Computed values

crystal & space group & method & result \\
\hline
SrPdIn$_2$Sn & I4mm & DFT (r2SCAN) & shear modulus of elasticity 23.6 GPa; modulus of elasticity in tension 62.7 GPa; Poisson's ratio 0.33; calculated density 7.01 g/cm^3; modulus of hydrostatic compression 59.1 GPa; universal elastic anisotropy index 0.36 \\
LaIr2GeP & P4/nmm & DFT (r2SCAN) & shear modulus of elasticity 73.5 GPa; modulus of elasticity in tension 194 GPa; Poisson's ratio 0.32; calculated density 11.8 g/cm^3; modulus of hydrostatic compression 178 GPa; universal elastic anisotropy index 0.26 \\
AgCu$_2$TaTe$_4$ & P-42m & DFT (r2SCAN) & shear modulus of elasticity 17 GPa; modulus of elasticity in tension 43 GPa \\
MnCo7 & Im-3m & DFT (r2SCAN) & shear modulus of elasticity 108 GPa; modulus of elasticity in tension 273 GPa \\
Ba4BiS2 & Cmcm & DFT (r2SCAN) & shear modulus of elasticity 17 GPa; modulus of elasticity in tension 43 GPa \\
Ag$_2$SbTe$_2$Se & Cmc2$_1$ & r2SCAN+rVV10 & shear modulus of elasticity 4.4 GPa; modulus of elasticity in tension 12.3 GPa; Poisson's ratio 0.40; calculated density 6.35 g/cm^3; modulus of hydrostatic compression 19.7 GPa; universal elastic anisotropy index 6.8 \\
Li$_2$MgPb & Fm-3m & DFT (r2SCAN) & shear modulus of elasticity 21.4 GPa; modulus of elasticity in tension 52.6 GPa; Poisson's ratio 0.23; calculated density 5.26 g/cm^3; modulus of hydrostatic compression 32.8 GPa; universal elastic anisotropy index 5.6 \\
copper metavanadate & Pbcn & DFT (r2SCAN) & shear modulus of elasticity 69 GPa; modulus of elasticity in tension 179 GPa \\
SrFe$_5$Ni$_4$Si$_4$ & I4/mcm & DFT (r2SCAN) & shear modulus of elasticity 70 GPa; modulus of elasticity in tension 181 GPa \\
Ca$_2$MoO$_5$ & C2 & DFT (r2SCAN) & shear modulus of elasticity 31.0 GPa; modulus of elasticity in tension 82.4 GPa; Poisson's ratio 0.33; calculated density 3.54 g/cm^3; modulus of hydrostatic compression 77.5 GPa; universal elastic anisotropy index 1.4 \\
Dy2Cr2C3 & C2/m & DFT (r2SCAN) & shear modulus of elasticity 77.6 GPa; modulus of elasticity in tension 200 GPa; Poisson's ratio 0.29; calculated density 8.24 g/cm^3; modulus of hydrostatic compression 157 GPa; universal elastic anisotropy index 0.65 \\
Mn$_2$PS$_6$ & P-31m & r2SCAN+rVV10 & shear modulus of elasticity 30.9 GPa; modulus of elasticity in tension 74.9 GPa; Poisson's ratio 0.21; calculated density 3.42 g/cm^3; modulus of hydrostatic compression 29.3 GPa; universal elastic anisotropy index 7.7 \\
tsumoite (bismuth monotelluride) & - & DFT-PBEsol & shear modulus of elasticity 23 GPa; modulus of elasticity in tension 57 GPa \\
Tm3Fe2Ge3 & Cmcm & DFT (r2SCAN) & shear modulus of elasticity 59 GPa \\
CaScSb & I4/mmm & r2SCAN+rVV10 & shear modulus of elasticity 35.1 GPa; modulus of elasticity in tension 86.5 GPa; Poisson's ratio 0.23; calculated density 4.19 g/cm^3; modulus of hydrostatic compression 53.7 GPa; universal elastic anisotropy index 0.16 \\
TaVW$_2$ & F-43m & DFT (r2SCAN) & shear modulus of elasticity 69.1 GPa; modulus of elasticity in tension 190 GPa; Poisson's ratio 0.38; calculated density 15.9 g/cm^3; modulus of hydrostatic compression 256 GPa; universal elastic anisotropy index 0.33 \\
Hf$_3$TiO$_8$ & P-1 & DFT (r2SCAN) & shear modulus of elasticity 88 GPa; modulus of elasticity in tension 228 GPa \\
Ti$_4$TaC$_5$ & I4/m & DFT (r2SCAN) & shear modulus of elasticity 211 GPa; modulus of elasticity in tension 507 GPa; Poisson's ratio 0.20; calculated density 6.94 g/cm^3; modulus of hydrostatic compression 279 GPa; universal elastic anisotropy index 0.01 \\
Sc2Pd9Ag & P4/mmm & DFT (r2SCAN) & shear modulus of elasticity 51.5 GPa; modulus of elasticity in tension 139 GPa; Poisson's ratio 0.35; calculated density 10.2 g/cm^3; modulus of hydrostatic compression 158 GPa; universal elastic anisotropy index 1.5 \\
CdSnGeAsP & P1 & DFT (r2SCAN) & shear modulus of elasticity 30.7 GPa; modulus of elasticity in tension 78.4 GPa; Poisson's ratio 0.28; calculated density 5.63 g/cm^3; modulus of hydrostatic compression 58.0 GPa; universal elastic anisotropy index 0.34 \\
Fe4Ti2O9 & P1 & r2SCAN+U & shear modulus of elasticity 73 GPa; modulus of elasticity in tension 195 GPa \\
CaLa$_4$Ga$_5$ & P4/mmm & DFT (r2SCAN) & shear modulus of elasticity 26.4 GPa; modulus of elasticity in tension 67.7 GPa; Poisson's ratio 0.28; calculated density 5.95 g/cm^3; modulus of hydrostatic compression 52.1 GPa; universal elastic anisotropy index 1.8 \\
La$_4$Bi$_2$SbAs & P2/m & r2SCAN+rVV10 & shear modulus of elasticity 33.9 GPa; modulus of elasticity in tension 85.2 GPa; Poisson's ratio 0.26; calculated density 7.11 g/cm^3; modulus of hydrostatic compression 58.0 GPa; universal elastic anisotropy index 1.3 \\
potassium hexafluorotitanate(IV) & P-3m1 & r2SCAN+U & shear modulus of elasticity 16.9 GPa; modulus of elasticity in tension 43.5 GPa \\
Ga2Al4O9 & C2/m & DFT (r2SCAN) & shear modulus of elasticity 101 GPa; modulus of elasticity in tension 259 GPa \\
BaThSc$_2$IrGeN & P4/nmm & DFT (r2SCAN) & shear modulus of elasticity 36 GPa; modulus of elasticity in tension 89 GPa \\
Mg$_2$ZnP$_2$ & P3m1 & DFT (r2SCAN) & shear modulus of elasticity 34 GPa; modulus of elasticity in tension 89 GPa \\
TaPt12Al3 & P4/mmm & DFT (r2SCAN) & shear modulus of elasticity 100 GPa; modulus of elasticity in tension 266 GPa; Poisson's ratio 0.32; calculated density 18 g/cm^3; modulus of hydrostatic compression 252 GPa; universal elastic anisotropy index 0.19 \\
La$_2$FeInO$_6$ & C2/m & r2SCAN+U & shear modulus of elasticity 63 GPa; modulus of elasticity in tension 169 GPa \\
BaCuSe$_2$ & P4/nmm & r2SCAN+rVV10 & shear modulus of elasticity 21 GPa; modulus of elasticity in tension 55 GPa \\
Y$_2$AgF$_7$ & R-3m & DFT (r2SCAN) & shear modulus of elasticity 30.2 GPa; modulus of elasticity in tension 80.2 GPa; Poisson's ratio 0.33; calculated density 4.76 g/cm^3; modulus of hydrostatic compression 77.4 GPa; universal elastic anisotropy index 1.5 \\
CuNiSeS & R3m & DFT (r2SCAN) & shear modulus of elasticity 17.5 GPa; modulus of elasticity in tension 48.7 GPa; Poisson's ratio 0.39; calculated density 5.33 g/cm^3; modulus of hydrostatic compression 76.5 GPa; universal elastic anisotropy index 0.66 \\